DFT results

SrZnSnSe₄ (space group Ama2) by r²SCAN + SOC -> magnitude of the valence-band spin splitting 6 meV, valence-band spin-splitting constant 0.09 eV Å, spin-orbit-induced spin splitting in the conduction band 0.00 meV, conduction-band spin-splitting coefficient α 0.07 eV Å
Tl₂RuBrCl₅ (space group Fmm2) by r²SCAN+rVV10 -> atomic volume 25.8 Å³ per atom
In₂Sn₂Bi (space group I4/mmm) by r²SCAN+rVV10 -> CIELAB lightness L* 93, a* value -1, CIE 1976 b* coordinate -1, CIELAB chroma C* 1
CaMn2ZrO6 (space group R3) by r²SCAN+U -> total magnetic moment per atom 0.80 μ_B/atom
B2 RhFe by r²SCAN+SOC -> total magnetic moment per atom 2.20 μ_B/atom; vs measured: saturation moment per atom 1.85 μB (CsCl-type, polycrystal, 52.0 at.% Rh; high-temperature ferromagnetic phase, extrapolated to 0 K, magnetization)
Li₂Sc(HPO₄)(PO₄) (space group P2₁) by r²SCAN -> mh* (6° from a) 4.4 m_0, b-axis hole mass mh,b 15 m_0, hole effective mass at 6 degrees from the direction perpendicular to the ab plane 23 m_0
Sc₂TiAlN (space group P4/mmm) by r²SCAN -> atomic volume 16.0 Å³ per atom
AgFe2Mo3O12 (space group P-1) by r²SCAN+U -> computed Kane energy EP of the lowest direct interband transition 0.00 eV, computed blueshift of the optical absorption onset from the electronic band gap 0.05 eV, birefringence value (Δn) at λ = 589 nm 0.164, index of refraction n for 589 nm light 2.43